Computed values

Within r2SCAN meta-GGA, TaRu5 (P-62m) is found to have a cell volume (6 atoms) of 85.17 Å³ and a volume per atom of 14.19 Å³.
Pt2Pd2Cd (Immm) was studied in r2SCAN meta-GGA, where its cell volume equals 157.9 Å³ and its number of formula units Z equals 2.